Calculated properties

Pd3Cs2Se5 (#166) (element: Cs) was studied in PBEsol, harmonic, where its ratio of the lowest phonon gap's upper edge to its lower (1 if there is no gap) by PBEsol equals 1.07, its zero-point energy by PBEsol equals 22.9 meV per atom, its vibrational entropy at 298 K by PBEsol equals 448 J/(mol K), its mean frequency of Cs's vibrations by PBEsol equals 39 cm⁻¹, its mean force constant of Cs by PBEsol equals 13 N/m and its root-mean-square displacement of Cs along one axis at 0 K by PBEsol equals 0.0585 Å.